| crystal | symmetry | case | method | result |
|---|---|---|---|---|
| LaCr2Si2C | P4/mmm | +1% uniaxial strain along [001] | PBEsol+DMFT | largest local d moment surviving at long times in the paramagnet 0.639 Bohr magnetons; largest instantaneous d-shell moment m_inst 1.995 Bohr magnetons; quasiparticle mass renormalisation 1.653 |
| PrPd2In | Fm-3m | - | PBEsol+DMFT | largest local d moment surviving at long times in the paramagnet 0.016 Bohr magnetons; largest instantaneous d-shell moment m_inst 0.733 Bohr magnetons; quasiparticle mass renormalisation 1.011 |
| MnNi6Sn | P4/mmm | - | PBEsol+DMFT | largest local d moment surviving at long times in the paramagnet 3.478 Bohr magnetons; largest instantaneous d-shell moment m_inst 3.655 Bohr magnetons |
| monoclinic V10Mo | C2/m, No. 12 | - | PBEsol+DMFT | largest local d moment surviving at long times in the paramagnet 0.336 Bohr magnetons; largest instantaneous d-shell moment m_inst 1.922 Bohr magnetons; quasiparticle mass renormalisation 1.326 |
| tetragonal FeNi6Ge | P4/mmm, No. 123 | - | PBEsol+DMFT | largest local d moment surviving at long times in the paramagnet 2.567 Bohr magnetons; largest instantaneous d-shell moment m_inst 2.782 Bohr magnetons |
| tetragonal IrCoSi | P4/nmm, No. 129 | - | PBEsol+DMFT | largest local d moment surviving at long times in the paramagnet 0.311 Bohr magnetons; largest instantaneous d-shell moment m_inst 1.410 Bohr magnetons; quasiparticle mass renormalisation 1.321 |
| rhombohedral MoB3 | R-3m, No. 166 | - | PBEsol+DMFT | largest local d moment surviving at long times in the paramagnet 0.000 Bohr magnetons; largest instantaneous d-shell moment m_inst 1.714 Bohr magnetons; quasiparticle mass renormalisation 1.044 |
| Cs2FeBrF6 | I4/mmm | +2.4% uniaxial strain along [110] | PBEsol+DMFT | largest local d moment surviving at long times in the paramagnet 4.793 Bohr magnetons; largest instantaneous d-shell moment m_inst 4.812 Bohr magnetons |